First-principles data

r²SCAN predicts that cubic Sr6HfO8 (space group Fm-3m) (absolute temperature 600 K) has an ω at 50% κph accumulation (100 nm grains) of 67 cm-1 and an ω at 90% κph accumulation (100 nm grains) of 202 cm-1.
r²SCAN predicts that orthorhombic EuAl2AmO6 (space group Imm2) has a volume per atom of 10.4 Å^3/atom.
MACE-MPA-0 (machine-learned potential) gives rhombohedral Cd7Se5Te2 (space group R3m) a bulk modulus K of 38 GPa.
HSE predicts that TiSnF6 (space group C2/c) has a computed Eg of 4.09 eV.
r²SCAN+rVV10 gives a neutral As vacancy defect in hexagonal Ca5As3 (space group P63/mcm) (in the arsenic-rich limit) a formation energy of the unrelaxed defect of 4.50 eV and a change in total magnetization of -1.1 μB.
PET-OMat-S (machine-learned potential) gives BaSr7Ge16 (space group Pm) a minimum optical phonon frequency ω_min at the Γ point (imaginary modes negative) of 22.75 cm-1.
r²SCAN gives orthorhombic ScPd4Au (space group Cmmm) a bulk modulus K of 163 GPa.
PBEsol+DMFT gives orthorhombic Cu2CrSiSe4 (space group Pmn21) a largest persistent d-electron local moment in the paramagnet of 4.365 μB and a largest instantaneous d-shell magnetic moment of 4.444 μB.
r²SCAN predicts that cubic Li4Be3(PO4)3Cl (space group P-43n) (absolute temperature 300 K) has a κ_lat of 15 W/m-K, a lattice contribution to thermal conductivity in the isotopically pure limit of 15 W/m-K, a phonon thermal conductivity κph in grains of size 100 nm of 6.7 W/m-K, a phononic thermal diffusivity of 6.6 mm²/s, an isochoric volumetric heat capacity of 2.26 MJ/(m³ K) and a heat-capacity-weighted anharmonic linewidth (% of frequency) of 0.99.
r²SCAN gives orthorhombic Hf2TiGeO8 (space group Cmm2) a volume per atom of 11.2 Å^3/atom.
r²SCAN predicts that ScTiSi2 (space group Amm2) has a Fermi-level DOS projected onto Sc 3d orbitals (per eV per Sc atom) of 0.51, a Fermi-level DOS projected onto Ti 3d orbitals (per eV per Ti atom) of 0.97 and a Fermi-level DOS projected onto Si 3p orbitals (per eV per Si atom) of 0.065.
r²SCAN with spin–orbit coupling gives orthorhombic ScCoH3 (space group Cmcm) a magnetocrystalline anisotropy coefficient of 0.24 MJ/m³ and a magnetocrystalline energy of 0.059 meV per magnetic atom.
r²SCAN+rVV10 with HSE06 band edges predicts that trigonal La2O2Se(01-11) with a trigonal La2O2S(01-11) overlayer has a VBO (film relative to the substrate) of -0.80 eV and a CBO (film relative to the substrate) of 0.02 eV.
r²SCAN predicts that tetragonal La3Y (space group I4/mmm) has a worst-axis ρ0λ of 13.5 ×10⁻¹⁶ Ω m².
r²SCAN gives orthorhombic VBeH (space group Cmcm) an interstitial electron count per f.u. of 0.89.
r²SCAN+rVV10 gives Cs3SrIn3I8 (space group R-3m) a first-neighbor distance r(Sr–I) of 3.29 angstrom, a first-neighbor distance r(In–I) of 3.48 angstrom and a first-neighbor distance r(Cs–I) of 3.78 angstrom.